r²SCAN run on monoclinic AuRhLa (space group P2_1/c) finished: minimum lanthanum–rhodium bond distance d_min = 2.64 angstrom, minimum rhodium–gold bond distance d_min = 2.76 angstrom
r2SCAN+rVV10 and r2SCAN run on monoclinic NH4BAsO4F (space group Cc) (remark: signs depend on the cell's orientation) finished: e31 component of the piezoelectric stress tensor = 0.09 C m⁻², e32 component of the piezoelectric stress tensor = 0.02 C m⁻², e33 component of the piezoelectric stress tensor = 0.18 C m⁻², e35 component of the piezoelectric stress tensor = 0.04 C m⁻²
r²SCAN run on tetragonal Pt2Rh5Fe (space group I4/mmm) finished: plasma frequency ω_p = 4.28 eV, root-mean-square Fermi velocity = 3.00 ×10⁵ m/s, ρ_0 × λ = 8.98 ×10⁻¹⁶ Ω m², plasma frequency along the direction where it is lowest = 3.10 eV, maximum plasma energy ħω_p = 4.76 eV, product of bulk resistivity and mean free path (ρ_0λ) along the optimal axis = 7.56 ×10⁻¹⁶ Ω m²
r2SCAN+rVV10 run on orthorhombic BeZnTe2 (space group Pna2_1) finished: calculated VBM–CBM gap = 2.3 eV
r2SCAN+rVV10 run on monoclinic SnGe2As3 (space group C2/m), T/K = 300 finished: cubic force at classical thermal amplitudes (% of harmonic) = 15, percentage share of four-phonon interactions in the scattering of heat-conducting phonons = 7, tunnelling contribution as a percentage of thermal conductivity = 0.00
r²SCAN run on UPuFeIr (space group F-43m) finished: total magnetic moment per atom = 0.8 μB/atom
HSEsol run on Pd3Ni3Ag2AuSn6 (space group R3) finished: calculated VBM–CBM gap = 0.0 eV
r²SCAN run on La2Ir4Ge3Sb (space group P-4m2) (remark: metallic, and in good metals electrons carry most of the heat) finished: ratio of bulk to shear moduli (K/G) = 2.56, longitudinal speed of sound = 4.50 km s⁻¹, transverse acoustic velocity = 2.28 km s⁻¹, average speed of sound = 2.55 km s⁻¹, Debye temperature = 283 K, minimal lattice thermal conductivity (k_min) = 0.70 W m-1 K-1
HSE12s run on tetragonal ZnNiCaSi2 (space group I-4m2) finished: bulk modulus K = 96 GPa
HSE run on KTP-type KSnO5P, antisite Sn on the K sublattice (Sn(K)), 4a (0.13, 0.78, 0.26) (remark: further charges may be stable) finished: trap level E_t − E_v (+2/+3) = 0.13 eV, trap depth E_c − E_t (+2/+3) = 5.06 eV, trap level E_t − E_v (+1/+2) = 0.66 eV, trap depth E_c − E_t (+1/+2) = 4.53 eV
r²SCAN run on Ca3AgGa (space group Cmcm) finished: real part of the dielectric constant at a wavelength of 633 nm = -8.6, ε_2 at 633 nm = 6.5
r²SCAN run on monoclinic ZrPt4STe9 (space group Cm), constrained to the Hf4ZrSTe9 lattice finished: calculated VBM–CBM gap = 0.0 eV
r²SCAN run on triclinic BiGd3O7 (space group P-1), neutral Gd vacancy defect (Vac(Gd)), 2i site at (0.26, 0.48, 0.39), Gd-rich conditions finished: E_f = 12.0 eV
HSE run on Na6Mg2(CO3)4(SO4) (space group Fd-3) finished: calculated min. direct gap = 6.58 eV, calculated band gap in the presence of spin-orbit coupling = 6.58 eV
r2SCAN+U shifted to the HSE06 gap run on triclinic CaV4O20P4 (space group P-1) finished: calculated absorption onset relative to the band gap = 0.15 eV, lowest photon energy with direct absorption coefficient α_dir ≥ 10 μm⁻¹ = 1.70 eV, ideal solar cell efficiency η (thickness L = 0.5 μm, direct absorption) = 25.8 %
r²SCAN run on rhombohedral Zn4KSb3O12 (space group R3) finished: Fröhlich coupling constant α for electrons = 1.35, polaron binding energy for electrons = 85 meV, electron polaron effective mass = 0.37 m0, Fröhlich polaron coupling constant for holes = 7.94, average energy of the polar longitudinal-optic modes = 62 meV
DD-RSH-CAM run on Pr5Si2O8(SeO3)3F (space group P-1), Pr vacancy, site 2i at 0.35 0.47 0.26 (remark: 4f levels left out) finished: trap level E_t − E_v (-3/-1) = 3.15 eV, trap depth E_c − E_t (-3/-1) = 4.02 eV
r2SCAN+rVV10 with HSE06 band edges run on hexagonal WSe2 (0001)/orthorhombic Na2S5 (110) stack finished: hole barrier from WSe2 into Na2S5 = 0.20 eV, electron barrier from Na2S5 into WSe2 = -1.16 eV
DD-RSH-CAM run on trigonal HgMgS2 (space group P3m1), substitutional La on the Hg site (La(Hg)) finished: trap level E_t − E_v (0/+1) = 2.29 eV, trap depth E_c − E_t (0/+1) = 0.02 eV
r²SCAN run on rhombohedral Al5Co2Ru3 (space group R-3m), at 3 GPa finished: electronic DOS in a window of about ±0.2 eV centered on the Fermi energy = 0.545 states/eV per atom
r2SCAN with HSE06 band edges run on Pd2Si on AlP(001) (remark: this method failed a lab check: a barrier's change between two contacts on one III–V crystal; this method failed a lab check: a barrier's change between two nitrides or other such compounds on Si or Ge) finished: φ_Bn = 0.82 eV, φ_Bp = 1.44 eV
r2SCAN+rVV10 run on monoclinic Y3Se2S2 (space group C2/m) finished: shear modulus of elasticity = 38.1 GPa, Young modulus = 94.3 GPa, negative ratio of transverse to axial strain = 0.24, density = 4.61 g/cm3, bulk modulus (K) = 58.9 GPa, elastic anisotropy (universal index) = 0.78
r2SCAN with HSE06 band edges run on alpha-calcium hydride, substitutional Fe on the Ca site (Fe(Ca)) (remark: further charges may be stable) finished: unpaired-electron count n_unp at a net charge of +4 = 0.00, unpaired-electron count n_unp at a net charge of +2 = 0.00, unpaired-electron count n_unp at a net charge of +1 = 1, unpaired-electron count n_unp at a net charge of -1 = 3
r²SCAN run on Li6B4O9 (space group P21/c) finished: shear modulus of elasticity = 27.0 GPa, Young modulus = 70.2 GPa, negative ratio of transverse to axial strain = 0.30, density = 2.16 g/cm3, bulk modulus (K) = 48.6 GPa, elastic anisotropy (universal index) = 4.9
r²SCAN run on tetragonal ZnRh4Si2 (113) (space group P4/mmm) finished: workfunction = 4.7 eV
r2SCAN+rVV10 with HSE06 band edges run on Im-3m Nb(110) on P-3m1 La2O2S(0001), fit 2 (remark: this method failed a lab check: a barrier's change between two metals on one substrate) finished: φ_Bn = 0.702 eV, φ_Bp = 3.38 eV
r²SCAN run on trigonal Sr3P2S8 (space group P-3m1) finished: hole effective mass m_h* in the (001) plane = 0.51 m0
r2SCAN+rVV10 run on Ba6As3O2 (space group I4/mmm) finished: bulk modulus K = 41 GPa
r²SCAN run on cubic ZnNi4U (space group F-43m), substitutional Al on the Ni site (Al(Ni)), substitution level 1/16 finished: ΔE_sub = -0.1 eV
r²SCAN run on monoclinic lead titanate (space group P2_1/m) finished: shear modulus of elasticity = 34.4 GPa, Young modulus = 84.9 GPa, negative ratio of transverse to axial strain = 0.23, density = 6.59 g/cm3, bulk modulus (K) = 43.9 GPa, elastic anisotropy (universal index) = 2.6 [experiment: PbTiO3 (P4mm): Young's modulus 81 GPa (298 K), density 7.9 g/cm³ (single crystal); PbTiO3 (perovskite, P4mm): Poisson's ratio 0.2 (ceramic, approximate); PbTiO3 (tetragonal perovskite, P4mm): bulk modulus 82.4 GPa (powder, 298 K, Birch-Murnaghan fit, K0' fixed at 4, diamond-anvil X-ray diffraction)]
r²SCAN run on hexagonal Al2CrZr6 (space group P-62m) finished: average Bader volume of Zr = 19.1 Å^3, average Bader volume of Cr = 22.7 Å^3, average Bader volume of Al = 25.5 Å^3
r²SCAN run on orthorhombic Ga2Ca2O5 (space group Ima2), T/K = 300 finished: phonon thermal conductivity (κ_ph) = 3.8 W m-1 K-1, isotopically pure lattice thermal conductivity = 3.8 W m-1 K-1, κ_L at 100 nm grain size = 2.8 W m-1 K-1, lattice thermal diffusivity (D_lat) = 1.4 mm²/s, isochoric heat capacity Cv = 2.71 MJ/(m³ K), anharmonic linewidth/frequency (heat-capacity-weighted, %) = 3.7